the (100) RhAsP surface in No. 14 (thickness t = 10.9 Å) was studied in HSEsol, where its theoretical E_g^dir equals 0.396 eV.
AlPtNiZr in No. 216 was studied in r2SCAN, where its DOS at E_F equals 0.66 per eV per atom.
GaCuSiSe₄ in No. 39 was studied in r2SCAN (remark: doubtful), where its conduction-band effective mass equals 0.21 m_e.
IrBiO₄ in No. 15 was studied in HSE06, where its hole effective mass along the heaviest direction equals 2.3 m_e, its m*_DOS,h equals 1.6 m_e and its effective density of states for holes at T = 300 K equals 5.1e+19 cm⁻³.
Within r2SCAN, ScPd₂O₄ in No. 88 is found to have a lightness (L*) of 55, an a* (CIELAB colour) of 0.00, a CIE 1976 b* coordinate of -11 and a C* of 11.
Within r2SCAN, Pd₄NiW in No. 15 is found to have a theoretical electronic band gap of 0.00 eV.
Within r2SCAN, GaCuTa₄ in No. 97 is found to have a density of states at the Fermi level with spin-orbit coupling of 0.55 per eV per atom.
ZnPdCaSr in No. 160 was studied in r²SCAN+rVV10, where its R at λ = 450 nm equals 52 %, its R at λ = 550 nm equals 63 %, its R at λ = 633 nm equals 70 % and its R at λ = 650 nm equals 70 %.
Within HSE06, Nb7Cu in I4/mmm (+5.4% shear strain between [001] and [100]) is found to have a theoretical electronic band gap of 0.00 eV.
stannite-type HgCu₂GeS₄ (ε_biax = +2% in the (100) plane) was studied in r²SCAN+D3(BJ)-ATM+SOC, where its E_strained − E_unstrained equals 3.858 meV per atom and its average in-plane stress (σ_xx + σ_yy)/2 (tensile > 0) equals 1.562 GPa.
Within rev-vdW-DF2, NOClF₄ in No. 108 (at 1 GPa) is found to have an average volume per atom of 13.5 A^3/atom.
the orthorhombic lanthanum yttrium oxide (100)/tetragonal AlInP₂(001) [zincblende (100)] interface was studied in r²SCAN+rVV10, where its interfacial work of separation equals 0.95 J m⁻², its shortest nearest-neighbour distance across the interface equals 2.13 angstrom and its interfacial dipole shift equals -1.06 eV.
A random alloy of In0.633Ru0.367Sb in F-43m was studied in r²SCAN+rVV10 (remark: The cell didn't keep the structure that is given, since its atoms moved up to 1.9 Å from their sites and it was strained by 8%, so its values are those of a distorted form), where its average volume per atom equals 27.0 A^3/atom.
NiPt3Ge in Pnma was studied in r2SCAN, where its per-atom electron population of the occupied Ge(4p) states equals 2.7 and its normalized first moment of the occupied Ge 4p projected density of states about E_F equals -5.45 eV.
Al₆Tc in No. 63 was studied in r2SCAN, where its resistivity–mean free path product along the worst axis equals 47.0 ×10⁻¹⁶ Ω m².
Ac3AgCo2O9 in Cc was studied in r²SCAN+U, where its electron effective mass for density of states calculations equals 4.6 m_e, its conduction-band effective DOS at 300 K equals 2.4e+20 cm⁻³, its spacing of the two lowest conduction bands in the spin channel of the CBM equals 0.43 eV, its valence-band hole effective mass equals 1.6 m_e, its m*_DOS,h equals 3.8 m_e and its effective density of states for holes at T = 300 K equals 1.9e+20 cm⁻³.